DFT results

* TlAgSb2Te4 (space group No. 166), temperature: 600: PET-OMAD, anharmonic (SCPH), on a structure that the potential relaxed and DFT didn't vibrational entropy at 600 K by SCPH in a learned potential 548.0 J/(mol K), temperature from which it is stable by SCPH in a learned potential 0.0 K, anharmonicity σ, without zero-point motion, at 600 K by SCPH in a learned potential 0.49